Computed values

In3Mg9Ba (C2/m, #12) was studied in r²SCAN, where its unit cell volume (Z = 2) equals 648.4 Å³.
Within r2SCAN+rVV10, Sn2Mg2Ba (P4/nmm, #129) is found to have a volume of the unit cell of 288.5 Å³, a number of atoms in the cell of 10 and a volume per atom of 28.85 Å³.
Within HSE, W4TaHfC4 (P2/m, #10) is found to have a unit cell volume (10 atoms) of 119.9 Å³.
Within r2SCAN+U, MoCoSr2O6 (C2/m, #12) is found to have a volume of the conventional unit cell of 247.8 Å³ and a number of atoms in the cell of 20.
CuRuTi (I4mm, #107) was studied in GGA-PBEsol, where its volume of the unit cell (Z = 2) equals 81.11 Å³.
Within r²SCAN, Eu2RhAl4Ge2 (I4/mmm) is found to have a volume of the unit cell of 363.6 Å³ and a number of atoms in the cell of 18.
Within GGA-PBE, Cs2Lu6In9 (Cmmm) is found to have a conventional cell volume (34 atoms) of 1106 Å³ and a volume per atom of 32.53 Å³.
Within vdW-DF-C09, HgLiRbF6 (P312, #149) is found to have a unit cell volume of 153.9 Å³ and a number of formula units Z of 1.